First-principles data

Within r2SCAN, BaPd5P3 (space group Cmcm) is found to have a states at the Fermi level per eV per atom of its element (Ba 5d) of 0.27, a states at the Fermi level per eV per atom of its element (Pd 4d) of 0.32 and a states at the Fermi level per eV per atom of its element (P 3p) of 0.47.

the Au(111)–RhSi(001) interface was studied in r2SCAN+rVV10, where its work of separation equals 2.23 J/m², its work of adhesion (at most twice the metal's surface energy) equals 2.23 J/m², its contact angle equals 35 degrees and its spacing equals 2.08 Å.

Within r2SCAN+rVV10, the barium indium arsenide Ba3In2As4 (space group C2/m) is found to have a mean phonon frequency of 109 cm-1, a Debye temperature of the mean phonon frequency of 210 K, a widest phonon gap of 22 cm-1, a zero point energy of 20.3 meV/atom and an isochoric specific heat at 298 K of 0.232 J/(g K).

Within r2SCAN+rVV10, the copper cadmium chloride CuCdCl4 (space group C2/c) is found to have an effective density of valence states at 300 K of 3.7e+20 per cm³ and a distance to the next valence band of its spin of 0.00 eV.

Within r2SCAN+rVV10, C13H21NaO4 (space group P1) is found to have an elastic constant (C45) of 0.0 GPa, an elastic constant (C46) of 0.0 GPa and an elastic constant (C56) of -0.6 GPa.

Ba2Zn3GaSn4 (space group P-4m2) was studied in r2SCAN (remark: metallic, and in good metals electrons carry most of the heat), where its bulk over shear modulus equals 2.02, its longitudinal sound speed equals 3.56 km/s, its transverse sound speed equals 1.94 km/s, its mean sound speed equals 2.17 km/s, its Debye temperature equals 218 K and its minimum lattice thermal conductivity equals 0.47 W/(m K).

Within r2SCAN, La2Sc2Ge2O (space group I4/mmm) is found to have a reflectance (450 nm) of 40 %, a reflectance (550 nm) of 42 %, a reflectance (633 nm) of 45 % and a reflectance (650 nm) of 46 %.

Within HSE06, CH5ClN6 (space group P2_1/c) is found to have a computed band gap of 5.5 eV.

K2GeAs2 (space group Ibam) was studied in r2SCAN+rVV10, where its electron mass (along c) equals 1.0 m_e, its electron mass (along a) equals 1.2 m_e and its electron mass (along b) equals 1.6 m_e.

the sodium copper telluride NaCuTe (space group F-43m) was studied in r2SCAN+rVV10, where its density equals 5.59 g/cm³, its energy above competing phases equals 95 meV/atom and its cohesive energy equals 3.09 eV/atom.

Within r2SCAN, the sodium silver oxide NaAg3O2 (space group Ibam) is found to have an elastic constant (C44) of 18.7 GPa, an elastic constant (C55) of 10.4 GPa and an elastic constant (C66) of 14.8 GPa.

Within r2SCAN with HSE06 band edges, Ti2Pd on 3C-SiC(001) (remark: this method failed its lab check) is found to have an electron barrier of -0.25 eV and a hole barrier of 2.47 eV.